Computed values

r²SCAN+rVV10 run on monoclinic Rb2PbCd2Se4 (space group No. 12) finished: conduction-band effective mass = 0.45 m_0
r²SCAN run on monoclinic CaMnZnP2 (space group No. 11) finished: formation energy per atom = -0.92 eV atom⁻¹
r²SCAN run on orthorhombic La2RhPd (space group No. 38) finished: free-carrier plasma energy without interband screening = 4.40 eV, minimum unscreened ħω_p over polarizations = 3.95 eV, lowest plasmon energy ħω_pl = 10.41 eV, fraction of incident sunlight absorbed by an opaque specimen = 45 %, luminous transmittance T_lum for a 10 nm thin film = 22 %, hyperbolic window width = 0.00 eV
r²SCAN+rVV10 run on NiGe(001) (Pnma)/Ni2Si(001) (Pnma) finished: interface separation energy = 3.20 J/m², closest atomic contact across the interface = 2.21 Å, contact potential difference = 0.000208 eV
r²SCAN+D4 run on BiSbTe3 (space group Pmn21), sheet, 2 layers finished: surface electron affinity = 4.12 eV
r²SCAN run on tetragonal RhPdGa2 (space group No. 123) finished: Re(ε) at 633 nm = 0.28, imaginary part of the dielectric function at 633 nm = 11
MACE-MPA-0 (machine-learned potential) run on Ba2ZnMoO6 (space group Fm-3m) finished: average volume per atom = 13.9 Å³ per atom
evGW@r²SCAN run on K2AlH5 (space group P4/mmm) finished: computed direct gap Eg,dir = 6.130 eV
r²SCAN run on tetragonal Ni3CuBe2 (space group No. 123) finished: average interband dielectric loss factor ε″ over the 800–2500 nm band = 38
r²SCAN run on monoclinic Ba2Pd6ZnSn (space group No. 12) finished: average interband dielectric loss factor ε″ over the 800–2500 nm band = 23
r²SCAN+rVV10 run on AlF3(10-11) (R-3c)/CsHgF3(100) (Pm-3m), lattice match 2 finished: interface separation energy = 1.10 J/m², closest atomic contact across the interface = 1.74 Å, interface dipole (ID) = 3.55 eV
r²SCAN+U run on monoclinic NaLa2NpO6 (space group No. 14) finished: size of the spin moment per neptunium atom with spin-orbit interaction included = 1.66 μB, spin contribution to the total magnetic moment with SOC = 1.89 μB per formula unit
r²SCAN run on MgZnO2 (space group Pna21) finished: mass per unit volume = 4.274 g/cm^3, average distance from each atom to its closest neighbor = 1.964 Å, a-axis lattice constant = 5.645 Å, lattice constant b = 6.492 Å, lattice parameter c = 5.161 Å
the study of doping limits (r²SCAN+rVV10, against HSE06's band edges) run on monoclinic Si2Te2SeS (space group No. 5) finished: lowest Fermi level attainable by p-type doping, referenced to the VBM = -0.59 eV
r²SCAN+U run on triclinic V4O3F9 (space group No. 1) finished: paramagnetic Curie–Weiss temperature = 260 K
r²SCAN+rVV10 run on monoclinic BaSn3S4 (space group No. 6) finished: formation energy per atom = -0.99 eV atom⁻¹
r²SCAN+rVV10 run on orthorhombic CaY3Te4 (space group No. 65) finished: DOS at EF with SOC = 0.51 per eV per atom
r²SCAN+rVV10 shifted to the HSE06 gap run on orthorhombic ordered Cs0.6Na0.4Br (space group No. 71) finished: threshold energy for direct absorption of 1 per micrometer = 5.50 eV, computed blueshift of the absorption onset from the bandgap = 0.12 eV, threshold energy for direct absorption of 10 per micrometer = 6.33 eV, direct optical absorption coefficient α at λ = 589 nm = 0.00 per μm, ideal solar conversion efficiency of a 0.5 micron thick PV cell without phonon-assisted absorption = 0.0 %
HSE06 with spin–orbit coupling run on AlxGa1−xN (x = 0.3125)/GaN heterojunction, (0001) orientation, at the in-plane lattice constant of Mg0.0625Zn0.9375O finished: conduction-band edge of GaN above that of Al0.3125Ga0.6875N = -0.337 eV, computed band gap of Al0.3125Ga0.6875N = 3.548 eV, computed band gap of GaN = 3.029 eV
PBEsol on HSE06 bands with spin–orbit coupling run on α-quartz SiO2, hole transport (remark: At their thermal speed the carriers would travel less than 0.5 nm between collisions, so transport in bands, which the calculation assumes, doesn't hold) finished: total density-of-states effective mass at room temperature = 11 m_0, effective DOS at room temperature = 87 ×10¹⁹ per cm³, modeled Seebeck coefficient at a carrier concentration of 1 × 10¹⁸ cm⁻³ and 300 K = 750 μV/K, modeled (S²σ)_max at room temperature = 6.6 μW/(cm K²), high-frequency dielectric constant ε∞ = 2.30, static relative permittivity = 4.5
r²SCAN+U+rVV10 run on monoclinic BiNi3O6 (space group No. 7) finished: mass per unit volume = 7.69 g/cm^3, energy relative to competing phases = 42 meV/atom, N(EF) = 0.19 per eV per atom
r²SCAN run on NiPtGa (space group Pnma) finished: number of electrons in occupied 4p states per Ga atom = 2.3, occupied Ga 4p band centre relative to EF = -4.47 eV
HSEsol run on triclinic Ba12Zn11Zr2SnS28 (space group No. 1) finished: computed band gap Eg = 1.79 eV
r²SCAN run on rhombohedral SrAl2As2O7 (space group No. 155) (remark: signs depend on the cell's orientation) finished: piezoelectric matrix element e11 (stress-charge form) = 0.32 C/m², piezoelectric matrix element e14 (stress-charge form) = -0.02 C/m²
r²SCAN run on α-Mg2P2O7 finished: compression modulus = 119 GPa
r²SCAN+rVV10 with HSE06 band edges run on BaTiO3(100) (P4mm) with a SiC(110) (F-43m) overlayer finished: valence-band edge of SiC above that of BaTiO3 = 2.25 eV, conduction-band edge of SiC above that of BaTiO3 = 1.19 eV
r²SCAN run on EuMgPb2 (space group P4/mmm) finished: dNN(Eu–Pb) = 3.37 Å, dNN(Mg–Pb) = 3.37 Å
HSE06 run on cuprite Cu2O, Va_Cu–Va_Cu complex (remark: the host may rearrange around v_Cu–v_Cu(-1)) finished: magnetic moment (q = -1) = 1 μB
r²SCAN run on rhombohedral BaIrF6 (space group No. 148) finished: compression modulus = 43 GPa
r²SCAN+rVV10 with HSE06 band edges run on MgInAlTe4 (space group I-4), interstitial H, in the growth that favours it most finished: ΔEf(q = +1) with the Fermi energy at the VBM = 0.62 eV, ΔEf(q = -1) with the Fermi energy at the VBM = 2.94 eV
PBEsol+SOC run on tetragonal V3Ta5 (space group No. 123) finished: density of states within about 0.2 eV of the Fermi energy = 1.621 states/eV per atom
r²SCAN+rVV10 run on monoclinic K2CeYSe4 (space group No. 10) finished: opposite-spin valence band edge below the VBM = 1.51 eV, CBM offset between the two spin channels = 0.08 eV